DFT results

[PBEsol] AlSb (aluminum antimonide) [Cmcm, #63]: volume of the unit cell (24 atoms) = 539.0 Å³, volume per atom = 22.46 Å³